α-MnMoO4 (space group C2/m) / r²SCAN+U / formation energy relative to the convex hull: 17 meV atom⁻¹ / theoretical density: 4.14 g/cm³ [lab value: density 4.05 g/cm³ (α, 297 K, pycnometry)]
trigonal KLaPuBr6 (space group P-31c) / r²SCAN+U / formation energy relative to the convex hull: 25 meV atom⁻¹ / theoretical density: 4.16 g/cm³
Cs4ThMo4O16 (space group P2/c) / r²SCAN / formation energy relative to the convex hull: 0.0 meV atom⁻¹ / cohesive energy per atom: 5.57 eV/atom / theoretical density: 4.79 g/cm³ / formation energy with SOC: -2.501 eV/atom
tetragonal Zr2Ni2GaSb (space group I-42d) / r²SCAN / formation energy relative to the convex hull: 0.0 meV atom⁻¹ / cohesive energy per atom: 5.14 eV/atom / theoretical density: 7.55 g/cm³ / formation energy with SOC: -0.791 eV/atom
RbTl2SbO4 (space group Cm) / r²SCAN / formation energy relative to the convex hull: 73 meV atom⁻¹ / cohesive energy per atom: 3.63 eV/atom / theoretical density: 6.26 g/cm³ / formation energy with SOC: -1.233 eV/atom
monoclinic Rb3PrTm2Te6 (space group C2/m) / r²SCAN+rVV10 (remark: 4f levels left out) / formation energy relative to the convex hull: 4 meV atom⁻¹ / theoretical density: 5.61 g/cm³
Ba3Sn2P4 (space group P21/c) / r²SCAN+rVV10 / formation energy relative to the convex hull: 0.0 meV atom⁻¹ / cohesive energy per atom: 4.05 eV/atom / theoretical density: 4.65 g/cm³ / formation energy with SOC: -0.964 eV/atom
trigonal ordered Cs1.5Li0.5CoBr4 (space group P-3m1) / r²SCAN+U+rVV10 / formation energy relative to the convex hull: 30 meV atom⁻¹ / theoretical density: 4.03 g/cm³
monoclinic CaInTaO5 (space group C2/c) / r²SCAN / formation energy relative to the convex hull: 126 meV atom⁻¹ / cohesive energy per atom: 6.07 eV/atom / theoretical density: 5.74 g/cm³ / formation energy with SOC: -2.738 eV/atom
Ba2FeGe2O7 (space group P-421m) / r²SCAN+U / formation energy relative to the convex hull: 0.0 meV atom⁻¹ / theoretical density: 4.90 g/cm³
monoclinic BeMnPaO5 (space group C2/c) / r²SCAN+U / formation energy relative to the convex hull: 75 meV atom⁻¹ / theoretical density: 7.06 g/cm³ / formation energy with SOC: -3.064 eV/atom
monoclinic Rb2PuO3 (space group C2/m) / r²SCAN / formation energy relative to the convex hull: 0.0 meV atom⁻¹ / cohesive energy per atom: 4.68 eV/atom / theoretical density: 6.79 g/cm³ / formation energy with SOC: -2.494 eV/atom
orthorhombic TlAlSnTe3 (space group Cmcm) / r²SCAN+rVV10 / formation energy relative to the convex hull: 51 meV atom⁻¹ / cohesive energy per atom: 3.26 eV/atom / theoretical density: 6.18 g/cm³ / formation energy with SOC: -0.379 eV/atom
orthorhombic KCuRhF6 (space group Imma) / r²SCAN / formation energy relative to the convex hull: 21 meV atom⁻¹ / cohesive energy per atom: 3.83 eV/atom / theoretical density: 3.88 g/cm³
monoclinic Hg3GeS2F6 (space group C2/m) / r²SCAN / formation energy relative to the convex hull: 0.0 meV atom⁻¹ / cohesive energy per atom: 3.08 eV/atom / theoretical density: 6.81 g/cm³ / formation energy with SOC: -1.712 eV/atom
orthorhombic Fr2LiAsS4 (space group Cmc2_1) / r²SCAN+rVV10 / formation energy relative to the convex hull: 0.0 meV atom⁻¹ / theoretical density: 4.46 g/cm³ / formation energy with SOC: -1.028 eV/atom